{"compound": "AgCO₃", "space_group": "C2/c, No. 15", "method": "r2SCAN", "m_e* [m_0]": 8.40}
{"compound": "a-Ta₀.₅Ti₀.₄₂Nb₀.₀₈Ox", "method": "r2SCAN+rVV10", "remark": "a learned potential made the glass; this method failed its lab check; its conductivities tend to be low", "harmonic (Allen-Feldman) thermal conductivity at 100 K [W m⁻¹ K⁻¹]": 0.393, "harmonic (Allen-Feldman) thermal conductivity at 150 K [W m⁻¹ K⁻¹]": 0.546, "harmonic (Allen-Feldman) thermal conductivity at 200 K [W m⁻¹ K⁻¹]": 0.656, "harmonic (Allen-Feldman) thermal conductivity at 250 K [W m⁻¹ K⁻¹]": 0.736, "harmonic (Allen-Feldman) thermal conductivity at 400 K [W m⁻¹ K⁻¹]": 0.872, "harmonic (Allen-Feldman) thermal conductivity at 500 K [W m⁻¹ K⁻¹]": 0.916}
{"compound": "PtTi₂ScN", "space_group": "I4/mcm, No. 140", "method": "PBEsol", "ΔE_f [eV/atom]": -1.38}
{"compound": "ThLi₂Rb₂O₄", "space_group": "C2/m, No. 12", "method": "r2SCAN", "average Bader charge of Rb [e]": 0.81, "average Bader charge of Li [e]": 0.88, "average Bader charge of Th [e]": 2.61, "average Bader charge of O [e]": -1.50}
{"compound": "SnNi₉V₂", "space_group": "P4/mmm, No. 123", "method": "r2SCAN", "average spin moment per V atom including induced moments [μ_B]": 0.77}
{"compound": "C₁₀H₈CuN₂O₆PV", "space_group": "P1̄, No. 2", "method": "r2SCAN+rVV10", "single-crystal elastic constant C45 [GPa]": 1.5, "single-crystal elastic constant C46 [GPa]": 0.7, "single-crystal elastic constant C56 [GPa]": -1.4}
{"compound": "Ni₂RuV", "space_group": "P4/mmm, No. 123", "method": "SOGGA", "ΔE_f [eV/atom]": -0.21}
{"compound": "SnSb3Te6", "space_group": "Cm", "method": "r2SCAN+rVV10", "electron occupation of the 5s subshell per tin atom": 1.7, "mean energy of the filled tin 5s states measured from the Fermi level [eV]": -6.56, "electron occupation of the 5p subshell per tin atom": 2.1, "electron occupation of the 5s subshell per antimony atom": 1.9, "mean energy of the filled antimony 5s states measured from the Fermi level [eV]": -8.97, "electron occupation of the 5p subshell per antimony atom": 2.8}
{"compound": "Al2SiTe6", "space_group": "C2/c", "method": "r2SCAN + spin-orbit coupling", "magnitude of the valence-band spin splitting [meV]": 0.00, "valence-band linear Rashba/Dresselhaus spin-splitting coefficient [eV Å]": 0.00, "spin splitting of the conduction band [meV]": 0.00, "spin-splitting strength α in the conduction band [eV Å]": 0.00}
{"compound": "Ga₃Zn₂", "space_group": "P3̄m1, No. 164", "method": "r2SCAN", "ħω_p [eV]": 9.64, "rms electron group velocity at E_F [×10⁵ m/s]": 14.2, "ρλ [×10⁻¹⁶ Ω m²]": 7.75, "smallest intraband plasma frequency [eV]": 8.92, "maximum plasma energy ħω_p [eV]": 10.93, "best-axis ρλ [×10⁻¹⁶ Ω m²]": 6.42}
{"compound": "Ga₂Ir₂Y", "space_group": "P4/nmm, No. 129", "method": "r2SCAN", "zz component of the Y electric-field-gradient tensor in its principal axis system [×10²¹ V/m²]": 0.93, "η of the EFG at Y": 0.00}
{"compound": "a-Al₀.₉Hf₀.₁O₁.₃₃N₀.₁₅ on GaN", "method": "dielectric-dependent PBE0", "remark": "a learned potential made the glass", "calculated gate dielectric bandgap [eV]": 6.415}